r2SCAN gives the strontium gold antimonide Sr₂Au₃Sb (space group Fmmm, orthorhombic) an imaginary dielectric function ε2 (interband only) at 3 eV of 8.2 and an imaginary dielectric function ε2 (interband only) at 5 eV of 6.0.
r2SCAN gives the Ta-Ni-Ag compound TaNi₄Ag (space group F4̄3m, cubic) an imaginary dielectric function ε2 (interband only) at 3 eV of 19 and an imaginary dielectric function ε2 (interband only) at 5 eV of 8.3.